NiSc₃ (Cmcm), (001)-plane biaxial strain: -4.5%, cell clamped out of plane; BLYP; density of states N(E) averaged over approximately E_F ± 0.2 eV 1.307 states/eV per atom
SnSi₈C (R3m); vdW-DF3-opt2; density of states N(E) averaged over approximately E_F ± 0.2 eV 0.110 states/eV per atom
PtLa₂S (R3̄m), lattice fixed to that of La₂PtSe; DFT-HSE06; density of states N(E) averaged over approximately E_F ± 0.2 eV 0.525 states/eV per atom; average electron speed at the Fermi level 2.625 10⁵ m/s
TiZr₂Mg (P4/mmm); r2SCAN-L; density of states N(E) averaged over approximately E_F ± 0.2 eV 0.907 states/eV per atom; average electron speed at the Fermi level 2.699 10⁵ m/s
Zn₂MgBa (R3m), -2% uniaxial strain parallel to [0001]; r2SCAN+SOC; density of states N(E) averaged over approximately E_F ± 0.2 eV 0.690 states/eV per atom; average electron speed at the Fermi level 4.056 10⁵ m/s; uniaxial stress (tension positive) -0.940 GPa
Pd₂Pt (Cmcm), uniaxial [001] strain of -4.5%, laterally clamped; rev-vdW-DF2; density of states N(E) averaged over approximately E_F ± 0.2 eV 1.812 states/eV per atom; E_strain 26.49 meV/atom; uniaxial stress (tension positive) -13.48 GPa
CuSnCd₂Se₄ (Imm2); DFT (LDA); density of states N(E) averaged over approximately E_F ± 0.2 eV 0.321 states/eV per atom
CuIn₂ (C2/c); HSE12; density of states N(E) averaged over approximately E_F ± 0.2 eV 0.271 states/eV per atom
Ge5Sn3 (P-4m2); DFT-r2SCAN; density of states N(E) averaged over approximately E_F ± 0.2 eV 0.053 states/eV per atom
Pt₂Nb (Immm); WC; density of states N(E) averaged over approximately E_F ± 0.2 eV 0.548 states/eV per atom; average electron speed at the Fermi level 6.127 10⁵ m/s
GaAl3N3Sb (P3m1); TM; density of states N(E) averaged over approximately E_F ± 0.2 eV 0.138 states/eV per atom
Ni₄Ru₃Co (P4/mmm); DFT-r2SCAN (remark: doubtful: the cell isn't fully relaxed); density of states N(E) averaged over approximately E_F ± 0.2 eV 1.161 states/eV per atom; near-E_F spin polarization -18.18 %; shear modulus (VRH average) 66.43 GPa; modulus of elasticity (Hill average) 182.9 GPa; C11 352.5 GPa; C12 149.9 GPa
NiCe (Cmcm), -0.5% uniaxial strain parallel to [010]; MGGAC; density of states N(E) averaged over approximately E_F ± 0.2 eV 2.003 states/eV per atom; average electron speed at the Fermi level 1.728 10⁵ m/s
Ce2RhGe (P21/m); DFT-PBEsol; density of states N(E) averaged over approximately E_F ± 0.2 eV 2.410 states/eV per atom; near-E_F spin polarization 23.57 %; largest local spin magnetic moment μ_spin 0.249 Bohr magnetons
LuCo3B2 (P6/mmm); DFT-PBEsol; density of states N(E) averaged over approximately E_F ± 0.2 eV 0.567 states/eV per atom; direction-averaged ω_p 4.437 eV; in-plane Drude plasma frequency 2.116 eV; unscreened plasma frequency along c 7.078 eV; orientation-averaged ρλ product 11.22 10⁻¹⁶ Ω m²; basal-plane ρλ 38.74 10⁻¹⁶ Ω m²
Ti₃TaCN₃ (P3m1), lattice fixed to that of TaW₃CN₃; DFT (LDA); density of states N(E) averaged over approximately E_F ± 0.2 eV 0.796 states/eV per atom; near-E_F spin polarization 2.94 %; largest local spin magnetic moment μ_spin 0.109 Bohr magnetons
CrNi3S4 (P-43m); optB88-vdW+SOC; density of states N(E) averaged over approximately E_F ± 0.2 eV 1.084 states/eV per atom
L12 TaRh3 (Pm-3m), -1.2% uniaxial strain along [110]; DFT-PBEsol; density of states N(E) averaged over approximately E_F ± 0.2 eV 0.515 states/eV per atom; average electron speed at the Fermi level 5.412 10⁵ m/s; E_strain 3.136 meV/atom; uniaxial stress (tension positive) -5.792 GPa
Cu₃AgRu₂ (Amm2), at a pressure of 1.5 GPa; DFT-HSE06; density of states N(E) averaged over approximately E_F ± 0.2 eV 0.652 states/eV per atom
W₃B₂ (P4/mbm); DFT (LDA); density of states N(E) averaged over approximately E_F ± 0.2 eV 0.400 states/eV per atom
Sn₂V₂Y (I4/mmm), lattice fixed to that of YV₂Ge₂; DFT-PBEsol; density of states N(E) averaged over approximately E_F ± 0.2 eV 0.447 states/eV per atom
Ni₃Sb₂As₂ (P2₁/c), (010) surface, 9.5 Å thick film; r2SCAN+rVV10; density of states N(E) averaged over approximately E_F ± 0.2 eV 0.540 states/eV per atom
Ta2NbN3 (Cm); DFT-PBEsol; density of states N(E) averaged over approximately E_F ± 0.2 eV 0.059 states/eV per atom; shear modulus (VRH average) 247.3 GPa; modulus of elasticity (Hill average) 602.3 GPa; ν_VRH 0.217; aggregate compressional wave velocity V_P 7.282 km s⁻¹; transverse elastic wave velocity in the polycrystal 4.375 km s⁻¹
LaCdSrBaTe₄ (P2/m); DFT-PBEsol; density of states N(E) averaged over approximately E_F ± 0.2 eV 0.529 states/eV per atom; shear modulus (VRH average) 17.56 GPa; modulus of elasticity (Hill average) 45.59 GPa; ν_VRH 0.298; aggregate compressional wave velocity V_P 3.208 km s⁻¹; transverse elastic wave velocity in the polycrystal 1.721 km s⁻¹